compound, space group, system, theory, remark, result, experimental value
AgTiZn2, P4/mmm, -, r2SCAN, -, "Drude plasma energy ħΩ_p 4.71 eV; square root of the mean-square Fermi velocity 6.09 ×10⁵ m/s; ρλ 14.3 ×10⁻¹⁶ Ω m²; ħω_p,min 3.37 eV; maximum plasma frequency 5.26 eV; ρλ along the most favorable axis 11.6 ×10⁻¹⁶ Ω m²", -
thortveitite-type scandium pyrogermanate, -, antimony at the germanium position (SbGe), HSE06, "The perfect crystal gains by a distortion that a defect or a carrier set off in another calculation, so it is probably unstable at 0 K, and these numbers are for the undistorted form", (+/−) charge transition level above the VBM 3.90 eV; (+/−) charge transition level below the CBM 2.43 eV, -
NiAl, R-3, -, r2SCAN, -, ρλ figure of merit along the worst transport axis 35.3 ×10⁻¹⁶ Ω m², -
HfC on InGaP2(001), -, -, r2SCAN with HSE06 band edges, this method failed a lab check: a barrier's change between two contacts on one III–V crystal; this method failed a lab check: a barrier's change between two nitrides or other such compounds on Si or Ge, Schottky barrier to the conduction band 0.532 eV; Schottky barrier to the valence band 1.20 eV, -
Co5FeSc6, Immm, -, r2SCAN, -, DOS at E_F 0.32 per eV per atom, -
C4H20MnN2O10S2, P-1, -, r2SCAN+U+rVV10, -, mean net atomic charge of N from Bader analysis -1.15 e; mean net atomic charge of H from Bader analysis 0.39 e; mean net atomic charge of Mn from Bader analysis 1.62 e; mean net atomic charge of C from Bader analysis 0.28 e; mean net atomic charge of O from Bader analysis -1.35 e; mean net atomic charge of S from Bader analysis 2.59 e, -
PS2Sc4Se, P2/m, "biaxial ε_∥ = +1%, (100) plane", r2SCAN, -, atomic volume 19.0 Å³ per atom, -
yttrium zirconate, P-1, -, r2SCAN, -, formation enthalpy -3.79 eV/atom, Y2Zr2O7 (Fm-3m): formation enthalpy -985.18 kcal/mol (298 K)
La2MgAu4Si3, P-4m2, -, r2SCAN, -, 400–700 nm absorption cross section per volume of a sphere in water in the small-particle limit 16 μm²/μm³; 700–1350 nm absorption cross section per volume of a sphere in water in the small-particle limit 7.7 μm²/μm³, -
Au4HfMg, C2/m, -, r2SCAN, -, electric field gradient (EFG) V_zz at magnesium nuclei 0.38 ×10²¹ V/m²; η_Q(Mg) 0.90; magnitude of e²qQ/h at the Mg site 1.85 MHz; Mg NQR frequency ν_NQR (highest line) 0.496 MHz; electric field gradient (EFG) V_zz at hafnium nuclei 6.76 ×10²¹ V/m², -
Ti4C3O, R-3m, "(01-12) surface, ending in half a plane of Ti over half a plane of C, half a plane of Ti and CO", r2SCAN, -, tensile surface stress τ averaged over in-plane directions 0.2 N/m, -
dichromium carbide, R-3m, "phosphorus at the carbon position (PC), with 25% phosphorus", HSE06, -, electronic density of states near the Fermi level (within about 0.4 eV) 0.443 states/eV per atom, -
AlIr2Mg2, Immm, -, MACE-MPA-0 (machine-learned potential), without LO-TO splitting, ω_max(Γ) 357 1/cm, -
LaMnAl3, Pm-3m, -, r2SCAN, -, log-log slope of magnetic moment versus volume 3.47; bulk modulus B 65.7 GPa, -
Ge3PRu4Y2, P4mm, -, r2SCAN, -, ρλ figure of merit along the worst transport axis 18.3 ×10⁻¹⁶ Ω m², -
Ca4AgIn12, Im-3m, -, r2SCAN, -, 4d-projected electron count per Ag site in the occupied bands 9.7; centre of gravity of the occupied Ag 4d states with respect to the Fermi energy -5.50 eV; 5s-projected electron count per In site in the occupied bands 1.3; centre of gravity of the occupied In 5s states with respect to the Fermi energy -5.19 eV; 5p-projected electron count per In site in the occupied bands 2.2; centre of gravity of the occupied In 5p states with respect to the Fermi energy -2.74 eV, -
Fr2NiH4, P42/mnm, -, r2SCAN with spin–orbit coupling, -, valence-band spin-splitting energy 0.00 meV; k-linear spin-splitting coefficient of the valence band 0.00 eV Å; energy separation of the spin-split conduction bands 0.00 meV; conduction band spin splitting parameter α_c 0.00 eV Å, -
manganese tantalate, P4_2/mnm, for T = 300 K, r2SCAN+U, -, frequency ω at which the normalized cumulative κ_L of 100 nm grains reaches 50% 88 1/cm; frequency ω at which the normalized cumulative κ_L of 100 nm grains reaches 90% 269 1/cm, -
HfP4S12, I4_1/a, -, r2SCAN, -, electron DOS effective mass 3.9 m₀; effective DOS N_c (T = 300 K) 1.9e+20 cm^-3; splitting between the lowest and second-lowest conduction bands 0.00 eV; effective hole mass 1.9 m₀; m_h* (DOS) 6.4 m₀; effective density of states at the valence band edge at room temperature 4e+20 cm^-3, -
AlAu3Y4, Pmm2, -, r2SCAN, -, C11 95.8 GPa; C12 65.0 GPa; C13 59.5 GPa; C22 122 GPa; C23 72.5 GPa; C33 133 GPa, -
AlInSe2, I4/mcm, -, r2SCAN+rVV10, -, formation enthalpy -0.83 eV/atom, -
AuNb, Cmme, -, PET-MAD-S 1.6 (machine-learned potential), without LO-TO splitting, ω_max(Γ) 209 1/cm, -
CdO8Zn7, P3m1, -, MS0, -, theoretical band gap 0.81 eV, -
B27 titanium monosilicide, -, "biaxially strained by +1% in the (001) plane, cell otherwise fixed", WC, -, electronic density of states near the Fermi level (within about 0.2 eV) 0.316 states/eV per atom, -
LuNbO4, C2/m, -, r2SCAN, -, electron DOS effective mass 1.4 m₀; effective DOS N_c (T = 300 K) 4.2e+19 cm^-3; splitting between the lowest and second-lowest conduction bands 0.44 eV; effective hole mass 6.5 m₀; m_h* (DOS) 15 m₀; effective density of states at the valence band edge at room temperature 1.5e+21 cm^-3, -
Fr2Tl3Sb, C2/c, -, r2SCAN, -, electric field gradient (EFG) V_zz at francium nuclei 9.03 ×10²¹ V/m²; η_Q(Fr) 0.96; electric field gradient (EFG) V_zz at antimony nuclei -16.4 ×10²¹ V/m²; η_Q(Sb) 0.77; magnitude of e²qQ/h at the Sb site 215 MHz; Sb NQR frequency ν_NQR (highest line) 59.2 MHz, -
Pb5SeTe4, C2/m, -, HSE06, -, formation enthalpy -0.49 eV/atom, -
AgAu4Sr2Zn3, P-4m2, -, r2SCAN, -, ρλ figure of merit along the worst transport axis 19.5 ×10⁻¹⁶ Ω m², -
RbTa(PO4)2, C2/m, -, r2SCAN, -, electric field gradient (EFG) V_zz at rubidium nuclei 2.90 ×10²¹ V/m²; η_Q(Rb) 0.90; magnitude of e²qQ/h at the Rb site 9.36 MHz; Rb NQR frequency ν_NQR (highest line) 5.27 MHz; electric field gradient (EFG) V_zz at tantalum nuclei -7.12 ×10²¹ V/m²; η_Q(Ta) 0.78, -
C36H36N2Si2, P-1, -, r2SCAN+rVV10, -, C45 -2.3 GPa; C46 4.0 GPa; C56 0.0 GPa, -
Hf5In3N3(0001) surface, R3m, -, r2SCAN, "on the first side of (0001), next to In", dissociative adsorption barrier of gas-phase H2O (r2SCAN) 0.57 eV; activation barrier E_a for H2O(ads) dissociation calculated with the r2SCAN functional 0.90 eV; r2SCAN saddle-point energy for H2O dissociation 0.57 eV; dissociative chemisorption energy of H2O with fragments on neighbouring sites at the r²SCAN level 0.02 eV, -
Bi2K3Rb3, P3m1, -, r2SCAN+rVV10, -, average Bader volume of Rb 36.6 Å3; average Bader volume of K 29.3 Å3; average Bader volume of Bi 88.2 Å3, -